Q: What does GGA-PBEsol give for Pt2ZnPb2 (space group P-3m1, no. 164)?
A: The bulk modulus B is 72 GPa.